Q: What does MS1 give for tetragonal Mg4LaAl3 (P4/mmm, tetragonal)?
A: The electronic DOS in a window of about ±0.2 eV centered on the Fermi energy is 0.372 states/eV per atom.

Task: estimate the GGA-PBEsol result for monoclinic Nb2Fe3Ni4 (C2/m, monoclinic).
Answer: electronic DOS in a window of about ±0.2 eV centered on the Fermi energy 1.018 states/eV per atom, near-E_F spin polarization -39.27 % and largest local spin magnetic moment μ_spin 1.991 μB

Task: estimate the LDA (VWN) result for cubic LiRhIn2 (Fm-3m, cubic).
Answer: electronic DOS in a window of about ±0.2 eV centered on the Fermi energy 0.369 states/eV per atom and mean Fermi velocity ⟨v_F⟩ 9.014 10⁵ m/s

Q: What does N12 give for ZrTiCo2 (Fm-3m) (-2.4% biaxial strain in the (111) plane)?
A: The electronic DOS in a window of about ±0.2 eV centered on the Fermi energy is 1.259 states/eV per atom, the mean Fermi velocity ⟨v_F⟩ is 2.673 10⁵ m/s, the largest local spin magnetic moment μ_spin is 0.000 μB, the E_strained − E_unstrained is 1.982 meV atom⁻¹ and the avg. in-plane stress (+ = tension) is 0.423 GPa.